Calculated properties

At the r2SCAN+rVV10 with HSE06 band edges level, R-3c LaAlO3(11-20) on R-3c PrAlO3(10-14) (remark: 4f levels left out) shows a band offset VBM(LaAlO₃) − VBM(PrAlO₃) of 0.19 eV and a band offset CBM(LaAlO₃) − CBM(PrAlO₃) of -0.01 eV.

According to r2SCAN meta-GGA, RuCuZn2 in P4/mmm has a shear modulus of 78.1 GPa, a Young's modulus of 204 GPa, a Poisson's ratio σ of 0.30, a density of 9.51 g/cc, a bulk modulus of 174 GPa and a Ranganathan–Ostoja-Starzewski anisotropy index of 1.3.

According to r2SCAN meta-GGA, Ra(BF₄)₂ in C2/m has a B 2p orbital occupancy per atom of 0.8, a band center ε_2p − E_VBM of occupied B states of -4.08 eV, a F 2p orbital occupancy per atom of 5.6 and a band center ε_2p − E_VBM of occupied F states of -1.88 eV.

At the r2SCAN meta-GGA level, a film of LaNi₃ on ZnO (0001̄) shows an interfacial energy γ of -3.50 J m-2.

According to r2SCAN+U+rVV10, AgMoBr₆ in R3̄ has an on-site magnetic moment m_Ag of -0.24 Bohr magnetons, an on-site magnetic moment m_Mo of 1.90 Bohr magnetons and an on-site magnetic moment m_Br of -0.16 Bohr magnetons.

At the r2SCAN meta-GGA level, 2H-copper scandium oxide (600 K) shows an a-axis lattice thermal conductivity of 8.9 W/(m K), a lattice thermal conductivity κl in the b direction of 8.9 W/(m K) and a c-axis phonon thermal conductivity kph of 14 W/(m K).

According to r2SCAN meta-GGA, CaZnGa4 in Cmcm has an rms Fermi velocity of 8.30 10⁵ m/s, a Drude plasma frequency for E ∥ a of 5.96 eV, a b-axis plasma energy ħω_p of 4.71 eV and a Drude plasma frequency for E ∥ c of 5.11 eV.

According to r2SCANh, CsInTe₂ in C2/c has a calculated direct band gap of 2.41 eV.

At the r2SCAN shifted to the HSE06 gap level, KCdB₃O₆ in C2/c shows a direct absorption edge (α = 1 μm⁻¹) of 6.09 eV, a calculated absorption threshold measured from the band-gap energy of 0.52 eV, a direct absorption edge (α = 10 μm⁻¹) of 6.90 eV, an α at 589 nm (direct transitions only) of 0.00 per μm and an ideal solar cell efficiency for a 0.5 μm thick absorber with direct absorption only of 0.0 %.

According to r2SCAN meta-GGA, SrHfZn₄ in P6/mmm has a shortest Zn–Zn distance of 2.52 Å, a shortest Hf–Zn bond length of 2.87 Å and a shortest Sr–Zn bond length of 3.44 Å.

At the r2SCAN meta-GGA level, Pr2Zn6Ge3 in P-62m shows a mean atoms-in-molecules (AIM) charge on Pr of 1.46 e, a mean atoms-in-molecules (AIM) charge on Zn of 0.03 e and a mean atoms-in-molecules (AIM) charge on Ge of -1.03 e.

At the r2SCAN+rVV10 level, Rb₂PbUS₄ in P2/m shows a largest local spin moment inside an integration sphere of 1.92 Bohr magnetons.

According to r2SCAN with HSE06 band edges, amorphous ZrO₂ covered by largely disordered LuNi (remark: a learned potential made the glass; doubtful) has a hole barrier height of 4.429 eV.

At the DFT (PBEsol) level, ZnSnTeO₆ in P312 (using the CdSnTeO₆ cell parameters) (remark: doubtful) shows an average ε∞ of 4.658 and an isotropically averaged refractive index n(λ → ∞) of 2.158.

At the r2SCAN meta-GGA level, Mg₈CuGa₂ in C2/m shows an elastic stiffness C44 of 33.4 GPa, an elastic stiffness C55 of 14.6 GPa, an elastic stiffness C66 of 24.4 GPa, an elastic stiffness C15 of -9.8 GPa, an elastic stiffness C25 of 2.5 GPa and an elastic stiffness C35 of 7.0 GPa.

At the HSE06 with spin–orbit coupling level, In0.75Al0.1875Ga0.0625As/InAs0.125P0.875 on InAs0.125P0.875(001) shows a band offset CBM(InAs₀.₁₂₅P₀.₈₇₅) − CBM(In₀.₇₅Al₀.₁₈₇₅Ga₀.₀₆₂₅As) of 0.152 eV, a band offset VBM(In₀.₇₅Al₀.₁₈₇₅Ga₀.₀₆₂₅As) − VBM(InAs₀.₁₂₅P₀.₈₇₅) of 0.317 eV, a calculated band gap Eg of In₀.₇₅Al₀.₁₈₇₅Ga₀.₀₆₂₅As of 0.757 eV and a calculated band gap Eg of InAs₀.₁₂₅P₀.₈₇₅ of 1.227 eV.

At the a dielectric-dependent hybrid with spin–orbit coupling level, SrTiO3/BaTiO3 on SrTiO3(001) (remark: this method failed a lab check: barrier for electrons) shows a band offset CBM(BaTiO₃) − CBM(SrTiO₃) of -0.174 eV.

At the r2SCAN (on a learned potential's structures, which DFT didn't relax again where its forces were small, with any size correction from that potential's own relaxations) level, M-dysprosium tantalate shows an interstitial H migration barrier along the lowest-energy path of 0.42 eV.

According to r2SCAN meta-GGA, B20 cobalt monosilicide has a ΔHf of -0.47 eV/atom. In experiments on CoSi (P213), the formation enthalpy is -24 kcal/mol, or -0.52 eV/atom (FeSi type).

According to HSE06 hybrid DFT, Hf on the Al site in amorphous AlN (remark: this method failed its lab check in oxides; a learned potential made the glass) has a standard deviation over sites of the +1/0 transition level above the valence band edge of 0.27 eV and a standard deviation over sites of the 0/-1 transition level above the valence band edge of 0.24 eV.

According to PBEsol+DMFT, VCr₂CoRh₄ in I4/mmm (at p = 1.5 GPa) has a calculated Eg of 0.00 eV.

According to r2SCAN meta-GGA, KTbMo₂O₈ in Pbcn has a bulk modulus of 35 GPa.

At the r2SCAN+rVV10 and PBEsol+U level, CuMnInTe₃ in Cm shows an elastic stiffness C44 of 21.3 GPa, an elastic stiffness C55 of 18.5 GPa, an elastic stiffness C66 of 12.5 GPa, an elastic stiffness C15 of -1.8 GPa, an elastic stiffness C25 of -5.0 GPa and an elastic stiffness C35 of 7.4 GPa.

According to r2SCAN+rVV10, Cd₃AsI₃ in Pm has a bulk modulus of 20 GPa.

According to HSE06 with spin–orbit coupling, electrons in the conduction band of CaLaCuSe₂S in Cmcm has a 900 K Seebeck coefficient when doped to 1e+18 carriers per cubic centimeter of -594 μV/K, a 900 K Seebeck coefficient when doped to 1e+19 carriers per cubic centimeter of -397 μV/K, a 900 K Seebeck coefficient when doped to 1e+20 carriers per cubic centimeter of -207 μV/K and a 900 K Seebeck coefficient when doped to 1e+21 carriers per cubic centimeter of -66 μV/K.

At the r2SCAN+rVV10 level, NaRaSb in P6̄2m shows an electron mass m* in the basal (ab) plane of 0.34 m_e and an electron effective mass along the c axis of 0.19 m_e.

According to r2SCAN with HSE06 band edges, La on the Sr site in SrCuScS₃ in Cmcm (under the most favorable growth conditions for the defect) has a formation energy (charge +1, Fermi level at VBM) of -0.89 eV and a formation energy (charge 0, Fermi level at VBM) of 0.96 eV.

According to r2SCAN+rVV10 with HSE06 band edges, MgO (100) grown on SnO (001) has a band offset VBM(MgO) − VBM(SnO) of -2.32 eV and a band offset CBM(MgO) − CBM(SnO) of 4.13 eV.

According to r2SCAN+rVV10, CrNbSe₄ in P2/m has an electric field gradient (EFG) Vzz at chromium nuclei of -2.64 ×10²¹ V/m², an asymmetry parameter of the electric field gradient at Cr of 0.66, a magnitude of the Cr quadrupole coupling constant of 9.57 MHz, a position of the highest-frequency peak in the chromium NQR spectrum of 5.12 MHz, an electric field gradient (EFG) Vzz at niobium nuclei of -5.90 ×10²¹ V/m² and an asymmetry parameter of the electric field gradient at Nb of 0.47.

At the r2SCAN meta-GGA level, Nb₆Zn₇(101̄1) surface in R3̄m (terminated by half a plane of Zn, with 2 Zn beneath) shows an outward displacement of the outermost Zn atoms relative to the slab centre of -0.22 Å.

At the r2SCAN meta-GGA level, PKU-5 (Al4B6O15) shows a NLO coefficient d_powder of 0.83 pm/V, a max. d_SHG (all polarizations parallel) of 1.20 pm/V and a Miller's ratio of 0.210 pm/V.

At the r2SCAN meta-GGA level, W5Mo4 in I4/mmm (at 2.5 GPa) shows a volumetric strain of -0.820 %.